We ran DFT-r2SCAN on Sr2CuGa7 (space group P-4m2, No. 115) and found that its resistivity × MFP, worst axis is 33.1 ×10⁻¹⁶ Ω m². When La3Sn (space group I4/mmm, No. 139) is calculated with DFT-r2SCAN, the resistivity × MFP, worst axis is 20.3 ×10⁻¹⁶ Ω m². We ran DFT-r2SCAN on YMnAl5 (space group P4/mmm, No. 123) and found that its resistivity × MFP, worst axis is 21.2 ×10⁻¹⁶ Ω m². When Ba2Au3Al4Si (space group P-4m2, No. 115) is calculated with DFT-r2SCAN, the resistivity × MFP, worst axis is 49.1 ×10⁻¹⁶ Ω m². We ran DFT-r2SCAN on Sr7Al4Ge9 (space group Fmm2, No. 42) and found that its resistivity × MFP, worst axis is 125 ×10⁻¹⁶ Ω m². We ran DFT-r2SCAN on Hf2Ni2Sn (space group P4/mbm, No. 127) and found that its resistivity × MFP, worst axis is 39.2 ×10⁻¹⁶ Ω m². When HfSbS (space group C2/m, No. 12) is calculated with DFT-r2SCAN, the resistivity × MFP, worst axis is 106 ×10⁻¹⁶ Ω m². When TaMnNiPt (space group Pmmm) is calculated with DFT-r2SCAN, the resistivity × MFP, worst axis is 20.5 ×10⁻¹⁶ Ω m² and the current spin polarization is -61 %. We ran DFT-r2SCAN on Pd5Ga2Ge (space group Pbam, No. 55) and found that its resistivity × MFP, worst axis is 18.8 ×10⁻¹⁶ Ω m². We ran DFT-r2SCAN on Ag14InGa (space group Amm2, No. 38) and found that its resistivity × MFP, worst axis is 13.1 ×10⁻¹⁶ Ω m². When ScHf3 (space group Pmm2, No. 25) is calculated with DFT-r2SCAN, the resistivity × MFP, worst axis is 29.0 ×10⁻¹⁶ Ω m². When CaRu2As2 (space group I4/mmm, No. 139) is calculated with DFT-r2SCAN, the resistivity × MFP, worst axis is 25.4 ×10⁻¹⁶ Ω m². We ran DFT-r2SCAN on La2Cu5Ga (space group Cmcm, No. 63) and found that its resistivity × MFP, worst axis is 25.8 ×10⁻¹⁶ Ω m². We ran DFT-r2SCAN on Y5In2Si (space group Pbam, No. 55) and found that its resistivity × MFP, worst axis is 55.5 ×10⁻¹⁶ Ω m². We ran DFT-r2SCAN on Zr2TiNi3PdAs4 (space group Pm, No. 6) and found that its resistivity × MFP, worst axis is 131 ×10⁻¹⁶ Ω m². We ran DFT-r2SCAN on BaCoNiAs2 (space group I-4m2) and found that its resistivity × MFP, worst axis is 29.9 ×10⁻¹⁶ Ω m². We ran DFT-r2SCAN on MnCuAu4 (space group C2/m, No. 12) and found that its resistivity × MFP, worst axis is 15.1 ×10⁻¹⁶ Ω m². We ran DFT-r2SCAN on Nb (space group P6_3/mmc, No. 194) and found that its resistivity × MFP, worst axis is 21.6 ×10⁻¹⁶ Ω m². We ran DFT-r2SCAN on Sr2LaIn3 (space group Cmmm, No. 65) and found that its resistivity × MFP, worst axis is 32.1 ×10⁻¹⁶ Ω m². When Ca2PdSi (space group R3m) is calculated with r2SCAN+rVV10, the resistivity × MFP, worst axis is 31.7 ×10⁻¹⁶ Ω m². We ran DFT-r2SCAN on La7Co2In2 (space group Cmmm) and found that its resistivity × MFP, worst axis is 32.5 ×10⁻¹⁶ Ω m². We ran DFT-r2SCAN on Mg3Pt2Si2 (space group Pbcm) and found that its resistivity × MFP, worst axis is 43.4 ×10⁻¹⁶ Ω m². When Sc4GaGeO (space group Cmcm, No. 63) is calculated with DFT-r2SCAN, the resistivity × MFP, worst axis is 56.4 ×10⁻¹⁶ Ω m² and the current spin polarization is 32 %. When Pd3Ag2Sn (space group Cmmm, No. 65) is calculated with DFT-r2SCAN, the resistivity × MFP, worst axis is 20.4 ×10⁻¹⁶ Ω m².